According to r2SCAN meta-GGA, MgCo$_6$As$_4$ (space group P$\bar{6}$m2, hexagonal) has an energy above the hull (EAH) of 67 meV per atom, an E$_{coh}$ of 3.96 eV atom⁻¹, a DOS at the Fermi level of 0.31 per eV per atom, a γ$_{band}$ of 8.0 mJ/(mol K²) and a ρ$_{calc}$ of 7.97 g/cm³.
At the r2SCAN+rVV10 level, Li2(N2H4)(BH4)2 (space group P212121) shows a C$_V$ at 50 K of 25 J/(mol K), a C$_V$ at 100 K of 74 J/(mol K), a C$_V$ at 200 K of 144 J/(mol K), a C$_V$ at 298 K of 185 J/(mol K), a C$_V$ at 600 K of 275 J/(mol K) and a C$_V$ at 1000 K of 346 J/(mol K).
According to PBEsol+DMFT, MoPd5 (space group P-62m) has a Sommerfeld coefficient γ of 14.124 mJ/(mol K²).
At the r2SCAN meta-GGA level, Sr2LaBiO6 (space group P21/c) shows a phonon entropy S$_{ph}$(50 K) of 25 J/(mol K), a phonon entropy S$_{ph}$(100 K) of 81 J/(mol K), a phonon entropy S$_{ph}$(200 K) of 183 J/(mol K), a phonon entropy S$_{ph}$(298 K) of 263 J/(mol K), a phonon entropy S$_{ph}$(600 K) of 422 J/(mol K) and a phonon entropy S$_{ph}$(1000 K) of 546 J/(mol K).
At the r2SCAN+rVV10 level, amorphous Sn52Zn32W16 oxide (remark: a learned potential made the glass) shows a lattice vibrational entropy at room temperature of 2.55 k_B per atom and a zero-point vibrational energy (ZPVE) of 67.7 meV per atom.
According to DFT (PBEsol), ordered Hf$_{0.5}$Zr$_{0.5}$H$_2$ (space group P4/mmm, tetragonal) has an average linear thermal expansion coefficient at room temperature of 5.476 ppm/K, an average Grüneisen parameter at room temperature of 1.291, a molar heat capacity at constant pressure and 300 K of 29.526 J/(mol K) and a third-law entropy at 298.15 K of 37.11 J/(mol K).
According to DFT (PBEsol), ordered Mg$_{0.8}$Cd$_{0.2}$Te (space group I$\bar{4}$m2, tetragonal) has a wavenumber of the lowest-lying optical phonon at the Brillouin zone centre (negative if imaginary) of 34.21 cm^-1, a mean clamped-ion dielectric constant of 6.111, an average Grüneisen parameter at room temperature of 0.194, a molar heat capacity at constant pressure and 300 K of 47.32 J/(mol K), a third-law entropy at 298.15 K of 82.72 J/(mol K) and a polarization-averaged long-wavelength refractive index of 2.472.
According to PBEsol+DMFT, CrCu$_3$Te$_4$ (space group P$\bar{4}$3m, cubic) has a Sommerfeld coefficient γ of 60.928 mJ/(mol K²).
At the r2SCAN meta-GGA level, ScZrPd$_2$Zn$_2$ (space group P$\bar{3}$m1, trigonal) shows an energy above the hull (EAH) of 58 meV per atom, an E$_{coh}$ of 4.09 eV atom⁻¹, a DOS at the Fermi level of 0.61 per eV per atom, a γ$_{band}$ of 8.64 mJ/(mol K²) and a ρ$_{calc}$ of 7.87 g/cm³.
At the r2SCAN+rVV10 level, amorphous As11Te59Se30 (remark: a learned potential made the glass) shows a lattice vibrational entropy at room temperature of 5.86 k_B per atom and a zero-point vibrational energy (ZPVE) of 19.4 meV per atom.
At the r2SCAN+rVV10 level, Ba2AgAlS4 (space group P21/c) shows a C$_V$ at 50 K of 71.2 J/(mol K), a C$_V$ at 100 K of 124.0 J/(mol K), a C$_V$ at 200 K of 168.0 J/(mol K), a C$_V$ at 298 K of 183.2 J/(mol K), a C$_V$ at 600 K of 195.2 J/(mol K) and a C$_V$ at 1000 K of 197.6 J/(mol K).
At the r2SCAN+rVV10 level, CuTeSe (space group Pnma, orthorhombic) shows an energy above the hull (EAH) of 34 meV per atom, an E$_{coh}$ of 3.21 eV atom⁻¹, a DOS at the Fermi level of 0.41 per eV per atom, a γ$_{band}$ of 2.94 mJ/(mol K²), a ρ$_{calc}$ of 6.79 g/cm³ and a formation energy with SOC of -0.093 eV atom⁻¹.
At the PBEsol+DMFT level, Co3Ir2Si5 (space group C2/m) shows a Sommerfeld coefficient γ of 16.26 mJ/(mol K²).
Measurements on VB2 (P6/mmm) find a Sommerfeld coefficient of 4.83 mJ/(mol K²). According to r2SCAN with the coupling to phonons, AlB2-type VB2 (space group P6/mmm) has a Sommerfeld coefficient γ (r2SCAN, SOC-corrected where applicable) of 3.79 mJ/(mol K²).
According to r2SCAN meta-GGA, MgRh4Zn2Sn (space group R-3m) has an energy above the hull (EAH) of 11 meV per atom, an E$_{coh}$ of 4.27 eV atom⁻¹, a DOS at the Fermi level of 0.30 per eV per atom, a γ$_{band}$ of 5.60 mJ/(mol K²), a ρ$_{calc}$ of 9.85 g/cm³ and a formation energy with SOC of -0.554 eV atom⁻¹.
At the r2SCAN+rVV10 level, Ba3OS2 (space group P-3m1) shows a C$_V$ at 50 K of 59.4 J/(mol K), a C$_V$ at 100 K of 106.8 J/(mol K), a C$_V$ at 200 K of 135.6 J/(mol K), a C$_V$ at 298 K of 142.8 J/(mol K), a C$_V$ at 600 K of 148.2 J/(mol K) and a C$_V$ at 1000 K of 148.8 J/(mol K).
According to r2SCAN meta-GGA, NbPd$_6$In (space group P4/mmm, tetragonal) has an energy above the hull (EAH) of 0.0 meV per atom, an E$_{coh}$ of 4.68 eV atom⁻¹, a DOS at the Fermi level of 0.16 per eV per atom, a γ$_{band}$ of 3.04 mJ/(mol K²) and a ρ$_{calc}$ of 11.26 g/cm³.
According to r2SCAN meta-GGA, SrMg$_2$AgAu$_4$ (space group R$\bar{3}$m, rhombohedral) has an energy above the hull (EAH) of 99 meV per atom, an E$_{coh}$ of 3.23 eV atom⁻¹, a DOS at the Fermi level of 0.33 per eV per atom, a γ$_{band}$ of 6.24 mJ/(mol K²), a ρ$_{calc}$ of 10.03 g/cm³ and a formation energy with SOC of -0.503 eV atom⁻¹.
According to r2SCAN meta-GGA, Y$_2$Ir$_2$Al$_3$ (space group C2/m, monoclinic) has an energy above the hull (EAH) of 34 meV per atom, an E$_{coh}$ of 5.70 eV atom⁻¹, a DOS at the Fermi level of 0.46 per eV per atom, a γ$_{band}$ of 7.49 mJ/(mol K²), a ρ$_{calc}$ of 7.98 g/cm³ and a formation energy with SOC of -0.947 eV atom⁻¹.
At the r2SCAN meta-GGA level, Y3Pt2Si4 (space group C2/m) shows an energy above the hull (EAH) of 9 meV per atom, an E$_{coh}$ of 5.86 eV atom⁻¹, a DOS at the Fermi level of 0.40 per eV per atom, a γ$_{band}$ of 8.46 mJ/(mol K²), a ρ$_{calc}$ of 7.20 g/cm³ and a formation energy with SOC of -1.144 eV atom⁻¹.
According to r2SCAN+rVV10, Cs3Ac3ThSe8 (space group R-3m) has a C$_V$ at 50 K of 204 J/(mol K), a C$_V$ at 100 K of 312 J/(mol K), a C$_V$ at 200 K of 357 J/(mol K), a C$_V$ at 298 K of 366 J/(mol K), a C$_V$ at 600 K of 372 J/(mol K) and a C$_V$ at 1000 K of 374 J/(mol K).
At the PBEsol+DMFT level, Zr3NiLiCuAl3 (space group P-62c) (at 12 GPa) shows a Sommerfeld coefficient γ of 11.628 mJ/(mol K²).
At the PBEsol+DMFT level, SrCoAl$_6$ (space group P4/mmm, tetragonal) shows a Sommerfeld coefficient γ of 9.320 mJ/(mol K²).
According to PBEsol+DMFT, CrRh$_4$ (space group I4/m, tetragonal) ((001)-plane biaxial strain: -3%, cell clamped out of plane) has a Sommerfeld coefficient γ of 26.015 mJ/(mol K²).
At the r2SCAN+rVV10 level, InMo$_6$Te$_6$ (space group C2/m, monoclinic) shows an energy above the hull (EAH) of 15 meV per atom, an E$_{coh}$ of 4.38 eV atom⁻¹, a DOS at the Fermi level of 0.39 per eV per atom, a γ$_{band}$ of 11.8 mJ/(mol K²), a ρ$_{calc}$ of 6.98 g/cm³ and a formation energy with SOC of -0.246 eV atom⁻¹.
At the r2SCAN meta-GGA level, La2TiPt3Ge4 (space group P-4m2) shows an energy above the hull (EAH) of 46 meV per atom, an E$_{coh}$ of 5.52 eV atom⁻¹, a DOS at the Fermi level of 0.43 per eV per atom, a γ$_{band}$ of 10.2 mJ/(mol K²), a ρ$_{calc}$ of 10.12 g/cm³ and a formation energy with SOC of -1.004 eV atom⁻¹.
At the PBEsol+DMFT level, ZrScFe$_7$ (space group Cm, monoclinic) shows a Sommerfeld coefficient γ of 151.29 mJ/(mol K²).
According to r2SCAN meta-GGA, HfZrO4 (space group I41md) has a C$_V$ at 50 K of 18.6 J/(mol K), a C$_V$ at 100 K of 47.4 J/(mol K), a C$_V$ at 200 K of 89.4 J/(mol K), a C$_V$ at 298 K of 113.4 J/(mol K), a C$_V$ at 600 K of 138.0 J/(mol K) and a C$_V$ at 1000 K of 145.2 J/(mol K).
According to r2SCAN+U, Sr$_2$WMoO$_6$ (space group P2$_1$/c, monoclinic) has a phonon entropy S$_{ph}$(50 K) of 16 J/(mol K), a phonon entropy S$_{ph}$(100 K) of 61 J/(mol K), a phonon entropy S$_{ph}$(200 K) of 153 J/(mol K), a phonon entropy S$_{ph}$(298 K) of 226 J/(mol K), a phonon entropy S$_{ph}$(600 K) of 380 J/(mol K) and a phonon entropy S$_{ph}$(1000 K) of 503 J/(mol K).
According to r2SCAN+rVV10, NaH2AsO4·H2O (space group P21/m) has a C$_V$ at 50 K of 31 J/(mol K), a C$_V$ at 100 K of 72 J/(mol K), a C$_V$ at 200 K of 121 J/(mol K), a C$_V$ at 298 K of 153 J/(mol K), a C$_V$ at 600 K of 205 J/(mol K) and a C$_V$ at 1000 K of 232 J/(mol K).
According to PBEsol+DMFT, ordered W$_{0.5}$Mo$_{0.5}$Pt (space group Pmm2, orthorhombic) has a Sommerfeld coefficient γ of 3.714 mJ/(mol K²).
According to PBEsol+DMFT, WVS3Se (space group P3m1, No. 156) (+1.5% equibiaxial strain in (0001), other strain components zero) has a Sommerfeld coefficient γ of 13.422 mJ/(mol K²).